{"formula": "Ti4Mn3Rh", "sg": "No. 123", "xc": "GGA-PBEsol", "unit cell volume (Z = 1) [Å³]": 104.6}
{"formula": "rocksalt silver bromide", "sg": "No. 225", "xc": "PET-OMAD-S (machine-learned potential)", "conventional cell volume [Å³]": 182.9, "number of atoms in the cell": 8}
{"formula": "CsScMo2O8 (cesium scandium molybdate)", "sg": "No. 164", "xc": "MACE-MPA-0 (machine-learned potential)", "cell volume V [Å³]": 257.7, "number of formula units Z": 1}
{"formula": "MgO (magnesium oxide)", "sg": "No. 156", "xc": "r²SCAN", "cell volume (Z = 11) [Å³]": 210.1}
{"formula": "Ti3CoBe8", "sg": "No. 160", "xc": "r²SCAN", "unit-cell volume (hexagonal axes, Z = 3) [Å³]": 367.9}
{"formula": "TiRhCuAl", "sg": "F-43m", "xc": "revTPSS", "volume of the conventional unit cell (16 atoms) [Å³]": 218.8}
{"formula": "Rb4NaLa2TaO8", "sg": "No. 64", "xc": "r²SCAN+rVV10", "unit cell volume [Å³]": 1106, "number of atoms in the cell": 64}
{"formula": "Cu5Te2F", "sg": "No. 120", "xc": "r²SCAN+rVV10", "unit cell volume [Å³]": 544.6, "number of atoms in the cell": 32, "volume per atom [Å³]": 17.02}
{"formula": "BaO4I2", "sg": "No. 68", "xc": "vdW-DF-C09", "remark": "doubtful: it relaxed to a cell whose proportions differ from the given one's by over 8%", "volume of the unit cell (Z = 4) [Å³]": 558.9}
{"formula": "Nb2Fe3Sn", "sg": "P63/mmc", "xc": "r²SCAN", "conventional cell volume [Å³]": 182.5, "number of atoms in the cell": 12}
{"formula": "NbGe2 (niobium digermanide)", "sg": "No. 70", "xc": "MACE-MPA-0 (machine-learned potential)", "cell volume (Z = 8) [Å³]": 393.6}
{"formula": "Y2Pd4CuAs3", "sg": "No. 115", "xc": "r²SCAN", "cell volume (10 atoms) [Å³]": 180.5}